r²SCAN+rVV10 predicts that C₅H₉EuN₂O₈ (C222₁, orthorhombic) has a nearest neighbours (N–H) of 1.02 Å, a nearest neighbours (H–C) of 1.09 Å, a nearest neighbours (C–O) of 1.25 Å and a nearest neighbours (Eu–O) of 2.33 Å. r2SCAN meta-GGA predicts that Ti5Tc4Cu (P4/mmm) has a resistivity times mean free path along worst axis of 15.2 ×10⁻¹⁶ Ω m². r2SCAN meta-GGA predicts that NiSn₂ (Fm-3m, cubic) has a mean Bader charge (Ni) of -0.51 e and a mean Bader charge (Sn) of 0.25 e. r²SCAN shifted to the HSE06 gap predicts that CsBaZnF6 (Imma) has a calculated onset above band gap of 0.13 eV, an onset of direct absorption at 10 per μm of 2.31 eV, a direct absorption at 589 nm of 0.46 per μm and an efficiency of an ideal solar cell 0.5 μm thick by direct absorption of 20.3 %. r2SCAN meta-GGA predicts that MgMo2O4 (Fd-3m) (remark: without LO-TO splitting) has a top optical phonon of 748 cm⁻¹. r²SCAN+rVV10 predicts that NiP₂Se₆ (C2, monoclinic) has an elastic constant (C46) of -0.4 GPa. GGA-PBEsol gives CsKCu2Cd2S4 (Cmm2) a calculated band gap of 1.94 eV. r²SCAN+rVV10 gives a film of ZrTe(10-11) on Ba₃SiO₅(112) a shortest distance across of 2.05 Å and an interface dipole of 1.89 eV.